Simulation summary

Crystal	Symmetry	Functional	Remark	Result
V2BaO6	P-31m	r²SCAN + spin-orbit coupling	-	carrier concentration n = p in the undoped material at 900 K 4.4e+15 cm^-3
MgCaBaSb2	Cmc21	r²SCAN + spin-orbit coupling	The undoped crystal's own electrons and holes change the coefficient by 10 μV/K or more up to 10¹⁸ per cm³ at 600 K and up to 10¹⁹ at 900 K, and the second set's often at heavier doping and lower temperature too. Those values hang on the gap, and on giving electrons and holes the same relaxation time. r2SCAN usually makes a gap too narrow. HSE06 gives these bands a gap of 0.63 eV	carrier concentration n = p in the undoped material at 300 K 4.1e+14 cm^-3; carrier concentration n = p in the undoped material at 600 K 1.6e+17 cm^-3; carrier concentration n = p in the undoped material at 900 K 1.6e+18 cm^-3
ZrHfSeS5	Pm	r²SCAN + spin-orbit coupling	The undoped crystal's own electrons and holes change the coefficient by 10 μV/K or more up to 10¹⁸ per cm³ at 900 K, and the second set's often at heavier doping and lower temperature too. Those values hang on the gap, and on giving electrons and holes the same relaxation time. r2SCAN usually makes a gap too narrow. HSE06 gives these bands a gap of 1.76 eV	carrier concentration n = p in the undoped material at 600 K 9.1e+14 cm^-3; carrier concentration n = p in the undoped material at 900 K 1.1e+17 cm^-3
Nb2BaO4	Pbcm	r²SCAN + spin-orbit coupling	The undoped crystal's own electrons and holes change the coefficient by 10 μV/K or more up to 10¹⁸ per cm³ at 900 K, and the second set's often at heavier doping and lower temperature too. Those values hang on the gap, and on giving electrons and holes the same relaxation time. r2SCAN usually makes a gap too narrow	carrier concentration n = p in the undoped material at 600 K 1.3e+16 cm^-3; carrier concentration n = p in the undoped material at 900 K 5.3e+17 cm^-3
half-Heusler BiIrHf	-	HSE06 + spin-orbit coupling	-	carrier concentration n = p in the undoped material at 300 K 1.1e+18 cm^-3; carrier concentration n = p in the undoped material at 600 K 4.9e+18 cm^-3; carrier concentration n = p in the undoped material at 900 K 1.2e+19 cm^-3
NbOI2	C2	HSE06 + spin-orbit coupling	-	carrier concentration n = p in the undoped material at 900 K 1.5e+16 cm^-3
Pd2KO3	R-3m	r²SCAN + spin-orbit coupling	The undoped crystal's own electrons and holes change the coefficient by 10 μV/K or more up to 10¹⁹ per cm³ at 600 K and up to 10²⁰ at 900 K, and the second set's often at heavier doping and lower temperature too. Those values hang on the gap, and on giving electrons and holes the same relaxation time. r2SCAN usually makes a gap too narrow. HSE06 gives these bands a gap of 1.71 eV	carrier concentration n = p in the undoped material at 300 K 1.2e+16 cm^-3; carrier concentration n = p in the undoped material at 600 K 5.3e+18 cm^-3; carrier concentration n = p in the undoped material at 900 K 5.1e+19 cm^-3
BiGaNi2Zr2	I-42d	HSE06 + spin-orbit coupling	-	carrier concentration n = p in the undoped material at 300 K 3.3e+14 cm^-3; carrier concentration n = p in the undoped material at 600 K 4.1e+17 cm^-3; carrier concentration n = p in the undoped material at 900 K 6.1e+18 cm^-3
GaBe2CuTe4	I-42m	r²SCAN + spin-orbit coupling	The undoped crystal's own electrons and holes change the coefficient by 10 μV/K or more up to 10¹⁸ per cm³ at 900 K, and the second set's often at heavier doping and lower temperature too. Those values hang on the gap, and on giving electrons and holes the same relaxation time. r2SCAN usually makes a gap too narrow. HSE06 gives these bands a gap of 1.37 eV	carrier concentration n = p in the undoped material at 600 K 4.1e+15 cm^-3; carrier concentration n = p in the undoped material at 900 K 1.6e+17 cm^-3